Compound  Space group  Functional  Result
rhombohedral SrSiF  R-3m, no. 166  r²SCAN  Vzz(Sr) 0.61 ×10²¹ V/m²; (Vxx − Vyy)/Vzz at the Sr site 0.00; Sr quadrupolar coupling constant CQ (absolute value) 4.51 MHz; highest zero-field quadrupole resonance frequency of the Sr nuclei 0.751 MHz; Vzz(Si) -3.29 ×10²¹ V/m²; (Vxx − Vyy)/Vzz at the Si site 0.00
trigonal Bi3SCl7  P3m1, no. 156  r2SCAN+rVV10  Vzz(Bi) -29.0 ×10²¹ V/m²; (Vxx − Vyy)/Vzz at the Bi site 0.10; Bi quadrupolar coupling constant CQ (absolute value) 295 MHz; highest zero-field quadrupole resonance frequency of the Bi nuclei 49.2 MHz; Vzz(S) -1.92 ×10²¹ V/m²; (Vxx − Vyy)/Vzz at the S site 0.00
TiRh5Si  P4/mmm  r²SCAN  Vzz(Ti) -0.31 ×10²¹ V/m²; (Vxx − Vyy)/Vzz at the Ti site 0.00; Ti quadrupolar coupling constant CQ (absolute value) 1.83 MHz; highest zero-field quadrupole resonance frequency of the Ti nuclei 0.392 MHz; Vzz(Si) 1.08 ×10²¹ V/m²; (Vxx − Vyy)/Vzz at the Si site 0.00
orthorhombic strontium tantalum nitride SrTa2N4  Cmcm, no. 63  r²SCAN  Vzz(Sr) -7.14 ×10²¹ V/m²; (Vxx − Vyy)/Vzz at the Sr site 0.14; Sr quadrupolar coupling constant CQ (absolute value) 52.6 MHz; highest zero-field quadrupole resonance frequency of the Sr nuclei 8.76 MHz; Vzz(Ta) 15.1 ×10²¹ V/m²; (Vxx − Vyy)/Vzz at the Ta site 0.57
tetragonal intermetallic Sc4MgPd3  P4/mmm, no. 123  r²SCAN  Vzz(Sc) 0.67 ×10²¹ V/m²; (Vxx − Vyy)/Vzz at the Sc site 1; Sc quadrupolar coupling constant CQ (absolute value) 3.55 MHz; highest zero-field quadrupole resonance frequency of the Sc nuclei 0.679 MHz; Vzz(Mg) 0.01 ×10²¹ V/m²
monoclinic sodium lanthanum neptunium oxide Na2LaNpO6  P21/c, no. 14  r²SCAN  Vzz(Na) -0.83 ×10²¹ V/m²; (Vxx − Vyy)/Vzz at the Na site 0.28; Na quadrupolar coupling constant CQ (absolute value) 2.08 MHz; highest zero-field quadrupole resonance frequency of the Na nuclei 1.05 MHz; Vzz(La) -8.77 ×10²¹ V/m²; (Vxx − Vyy)/Vzz at the La site 0.90
monoclinic potassium silver mercury chloride K2Ag2HgCl6  C2/m, no. 12  r2SCAN+rVV10  Vzz(K) 0.50 ×10²¹ V/m²; (Vxx − Vyy)/Vzz at the K site 0.65; K quadrupolar coupling constant CQ (absolute value) 0.728 MHz; highest zero-field quadrupole resonance frequency of the K nuclei 0.389 MHz; Vzz(Ag) -8.90 ×10²¹ V/m²; (Vxx − Vyy)/Vzz at the Ag site 0.43
monoclinic C18H20N2O6S2  C2, no. 5  r2SCAN+rVV10  Vzz(N) -8.57 ×10²¹ V/m²; (Vxx − Vyy)/Vzz at the N site 0.14; N quadrupolar coupling constant CQ (absolute value) 4.24 MHz; highest zero-field quadrupole resonance frequency of the N nuclei 3.33 MHz; Vzz(S) -30.4 ×10²¹ V/m²; (Vxx − Vyy)/Vzz at the S site 0.56
orthorhombic Cu4ScY2Ge2Si2  Immm, no. 71  r²SCAN  Vzz(Cu) -2.17 ×10²¹ V/m²; (Vxx − Vyy)/Vzz at the Cu site 0.57; Cu quadrupolar coupling constant CQ (absolute value) 11.5 MHz; highest zero-field quadrupole resonance frequency of the Cu nuclei 6.07 MHz; Vzz(Ge) 9.49 ×10²¹ V/m²; (Vxx − Vyy)/Vzz at the Ge site 0.50
monoclinic rubidium plutonium tin selenide Rb2Pu2SnSe6  C2/m, no. 12  r2SCAN+rVV10  Vzz(Rb) -4.71 ×10²¹ V/m²; (Vxx − Vyy)/Vzz at the Rb site 0.08; Rb quadrupolar coupling constant CQ (absolute value) 15.2 MHz; highest zero-field quadrupole resonance frequency of the Rb nuclei 7.62 MHz; Vzz(Sn) -3.47 ×10²¹ V/m²; (Vxx − Vyy)/Vzz at the Sn site 0.60
rhombohedral intermetallic Sr2Rh3Pt  R-3m, no. 166  r²SCAN  Vzz(Sr) -0.20 ×10²¹ V/m²; (Vxx − Vyy)/Vzz at the Sr site 0.00; Sr quadrupolar coupling constant CQ (absolute value) 1.44 MHz; highest zero-field quadrupole resonance frequency of the Sr nuclei 0.240 MHz
Sr2Ag2In  C2/m  r²SCAN  Vzz(In) 7.86 ×10²¹ V/m²; (Vxx − Vyy)/Vzz at the In site 1; In quadrupolar coupling constant CQ (absolute value) 147 MHz; highest zero-field quadrupole resonance frequency of the In nuclei 22.4 MHz
tetragonal Mg2CaSbN  P4/mmm, no. 123  r²SCAN  Vzz(N) -4.24 ×10²¹ V/m²; (Vxx − Vyy)/Vzz at the N site 0.00; N quadrupolar coupling constant CQ (absolute value) 2.10 MHz; highest zero-field quadrupole resonance frequency of the N nuclei 1.57 MHz
tetragonal intermetallic CoRh4CuGa2  P4/mmm, no. 123  r²SCAN  Vzz(Co) -14.2 ×10²¹ V/m²; (Vxx − Vyy)/Vzz at the Co site 0.00; Co quadrupolar coupling constant CQ (absolute value) 144 MHz; highest zero-field quadrupole resonance frequency of the Co nuclei 30.8 MHz; Vzz(Rh) 1.54 ×10²¹ V/m²; (Vxx − Vyy)/Vzz at the Rh site 0.47
orthorhombic intermetallic La2FeCo2  Immm, no. 71  r²SCAN  Vzz(Co) -2.30 ×10²¹ V/m²; (Vxx − Vyy)/Vzz at the Co site 0.12; Co quadrupolar coupling constant CQ (absolute value) 23.4 MHz; highest zero-field quadrupole resonance frequency of the Co nuclei 5.00 MHz
tetragonal intermetallic Zr2AuZn2  P4/mbm, no. 127  r²SCAN  Vzz(Zr) -9.08 ×10²¹ V/m²; (Vxx − Vyy)/Vzz at the Zr site 0.29; Zr quadrupolar coupling constant CQ (absolute value) 38.6 MHz; highest zero-field quadrupole resonance frequency of the Zr nuclei 11.4 MHz; Vzz(Zn) -2.02 ×10²¹ V/m²; (Vxx − Vyy)/Vzz at the Zn site 0.58
monoclinic rubidium thallium cobalt bromide RbTlCoBr4  P21/m, no. 11  r2SCAN+U+rVV10  Vzz(Rb) -3.00 ×10²¹ V/m²; (Vxx − Vyy)/Vzz at the Rb site 0.32; Rb quadrupolar coupling constant CQ (absolute value) 9.70 MHz; highest zero-field quadrupole resonance frequency of the Rb nuclei 4.93 MHz; Vzz(Tl) -2.61 ×10²¹ V/m²; (Vxx − Vyy)/Vzz at the Tl site 0.08
trigonal cesium rubidium osmium fluoride CsRbOsF6  P312, no. 149  r²SCAN  Vzz(Cs) 1.17 ×10²¹ V/m²; (Vxx − Vyy)/Vzz at the Cs site 0.21; Cs quadrupolar coupling constant CQ (absolute value) 0.097 MHz; highest zero-field quadrupole resonance frequency of the Cs nuclei 0.021 MHz; Vzz(Rb) 6.12 ×10²¹ V/m²; (Vxx − Vyy)/Vzz at the Rb site 0.04
orthorhombic intermetallic LaY2Ru  Cmcm, no. 63  r²SCAN  Vzz(La) -6.50 ×10²¹ V/m²; (Vxx − Vyy)/Vzz at the La site 0.08; La quadrupolar coupling constant CQ (absolute value) 32.4 MHz; highest zero-field quadrupole resonance frequency of the La nuclei 6.93 MHz; Vzz(Y) 2.89 ×10²¹ V/m²; (Vxx − Vyy)/Vzz at the Y site 0.32
C8H8Br2O6  P21/c  r2SCAN+rVV10  Vzz(Br) 78.5 ×10²¹ V/m²; (Vxx − Vyy)/Vzz at the Br site 0.16; Br quadrupolar coupling constant CQ (absolute value) 586 MHz; highest zero-field quadrupole resonance frequency of the Br nuclei 294 MHz
monoclinic intermetallic Li3ZnGa  P21/m, no. 11  r²SCAN  Vzz(Zn) 2.76 ×10²¹ V/m²; (Vxx − Vyy)/Vzz at the Zn site 0.48; Zn quadrupolar coupling constant CQ (absolute value) 8.15 MHz; highest zero-field quadrupole resonance frequency of the Zn nuclei 2.35 MHz; Vzz(Ga) 1.41 ×10²¹ V/m²; (Vxx − Vyy)/Vzz at the Ga site 0.40
Mo2FeCo3  P63/mmc  r²SCAN  Vzz(Mo) 0.23 ×10²¹ V/m²; (Vxx − Vyy)/Vzz at the Mo site 0.00; Mo quadrupolar coupling constant CQ (absolute value) 0.122 MHz; highest zero-field quadrupole resonance frequency of the Mo nuclei 0.037 MHz; Vzz(Fe) -3.81 ×10²¹ V/m²; (Vxx − Vyy)/Vzz at the Fe site 0.00
orthorhombic Ni3P (trinickel phosphide)  Cmcm, no. 63  r²SCAN  Vzz(P) 1.42 ×10²¹ V/m²; (Vxx − Vyy)/Vzz at the P site 0.32
tetragonal YOAt  P4/nmm, no. 129  r2SCAN+rVV10  Vzz(At) -3.86 ×10²¹ V/m²; (Vxx − Vyy)/Vzz at the At site 0.00